Calculated properties

At the r2SCAN+rVV10 level, SrBr2 in Pnma, orthorhombic shows a phonon free energy at 50 K of 17 meV/atom, a phonon free energy at 100 K of 10 meV/atom, a phonon free energy at 200 K of -20 meV/atom, a phonon free energy at 298 K of -62 meV/atom, a phonon free energy at 600 K of -234 meV/atom and a phonon free energy at 1000 K of -522 meV/atom.
At the r2SCAN+U level, NiPt(BO3)2 in R-3 shows a phonon free energy at 50 K of 104 meV/atom, a phonon free energy at 100 K of 104 meV/atom, a phonon free energy at 200 K of 98 meV/atom, a phonon free energy at 298 K of 88 meV/atom, a phonon free energy at 600 K of 27 meV/atom and a phonon free energy at 1000 K of -104 meV/atom.